Computed values

[LDA] B11 AgZr [P4/nmm, No. 129]: cell volume V = 75.55 Å³, number of formula units Z = 2, volume per atom = 18.89 Å³
[PBEsol] monoclinic PbS [P2₁/m, No. 11]: cell volume V = 228.8 Å³, number of atoms in the cell = 8, volume per atom = 28.60 Å³
[MACE-MPA-0 (machine-learned potential)] tetragonal As₂Ga₃Sb [I4̄m2, No. 119]: cell volume V = 308.2 Å³, number of formula units Z = 2
[r2SCAN] orthorhombic ErO₄P [Cmcm, No. 63]: cell volume V = 281.8 Å³, number of atoms in the cell = 24
[r2SCAN] Nb2B3 [Cmcm]: cell volume V (20 atoms) = 201.6 Å³
[PBEsol] double perovskite Ba₂INaO₆: cell volume V = 573.1 Å³, number of formula units Z = 4
[r2SCAN] tetragonal KO₄SrTa [P4/nmm, No. 129]: cell volume V = 209.0 Å³, number of formula units Z = 2
[PET-OMAD-S (machine-learned potential)] trigonal As₃BGaIn [P3m1, No. 156]: cell volume V = 127.5 Å³, number of atoms in the cell = 6
[r2SCAN+rVV10] hexagonal GeTe [P6₃mc, No. 186]: cell volume V = 149.3 Å³, number of atoms in the cell = 4
[r2SCAN] cubic F₂Pd [Pa3̄, No. 205]: cell volume V (Z = 4) = 151.6 Å³
[r2SCAN] Li2RuSnO6 [Pnn2]: cell volume V = 215.0 Å³, number of formula units Z = 2
[r2SCAN] tetragonal Ca₂GeN₄Si [I4̄, No. 82]: cell volume V = 200.6 Å³, number of formula units Z = 2
[r2SCAN] Sc6As5S [C2/m]: cell volume V (Z = 2) = 481.4 Å³
[r2SCAN] monoclinic FeIr₅La₄ [C2/m, No. 12]: cell volume V = 434.6 Å³, number of atoms in the cell = 20
[PET-MAD-S 1.6 (machine-learned potential)] trigonal C₇GeSi₆Sn₂ [P3m1, No. 156]: cell volume V (16 atoms) = 204.5 Å³
[LDA] Ba3MgO [Pm-3m]: cell volume V = 158.3 Å³, number of atoms in the cell = 5, volume per atom = 31.65 Å³